Calculated properties

With r²SCAN, we obtain for Y2RhPt5 (P-3m1) a volume of the unit cell (48 atoms) of 817.4 Å³.